Simulation summary

Formula; Symmetry; System; Functional; Result
juangodoyite Na₂Cu(CO₃)₂; -; (1 0 0) slab, NaO termination above O; r²SCAN; surface formation energy 0.5 J/m^2
Cu₂ZnSnSeS₃; P1; Al(Zn) center, in the growth regime where the defect forms most readily; r²SCAN with HSE06 band edges; "defect formation energy ΔHD,q (q = +1, EF = EV) -0.07 eV; defect formation energy ΔHD,q (q = 0, EF = EV) 1.08 eV"
Mg₂MoWSe₈; P2; -; AM05; mean atomic volume 23 Å3/atom
YCuSnSe₃; R3m; -; r²SCAN; mean atomic volume 25 Å3/atom
K₂Na₃P₃O₁₀; C2/c; -; r²SCAN shifted to the HSE06 gap; "refractive index n (λ → ∞) 1.52; high-frequency dielectric constant ε∞ 2.30; index of refraction n for 589 nm light 1.53; long-wavelength birefringence 0.019; optical anisotropy Δn (589 nm) 0.020; Abbe no. 80"
NiCu₄Al₅; P4/mmm; (1 1 0) slab, slab thickness = 8.3 Å; r²SCAN+rVV10; density of states within about 0.2 eV of the Fermi energy 0.272 states/eV per atom
Sr₂AgSbO₆; P2₁/c; -; r²SCAN; "lattice vibrational free energy at 50 K 59 meV/atom; lattice vibrational free energy at 100 K 57 meV/atom; lattice vibrational free energy at 200 K 46 meV/atom; lattice vibrational free energy at 298 K 26 meV/atom; lattice vibrational free energy at 600 K -70 meV/atom; lattice vibrational free energy at 1000 K -255 meV/atom"
CaIn₅; Cmmm; -; r²SCAN; "unscreened Drude plasma energy 6.28 eV; smallest principal Drude plasma energy ħω_p 5.18 eV; lowest volume plasmon energy Ep 11.19 eV; −ε′/ε″ (633 nm) 1.3; solar absorptance αs (opaque) 18 %; daylight transmittance of a 10 nm film 15 %"